Calculated properties

With r2SCAN, we obtain for Th2SbN2 (I4/mmm) a reflectance (450 nm) of 29 %, a reflectance (550 nm) of 20 %, a reflectance (633 nm) of 15 % and a reflectance (650 nm) of 15 %.
Calculations on HfScLa2P4 (P2/m) with r2SCAN yield a reflectance (450 nm) of 39 %, a reflectance (550 nm) of 38 %, a reflectance (633 nm) of 36 % and a reflectance (650 nm) of 36 %.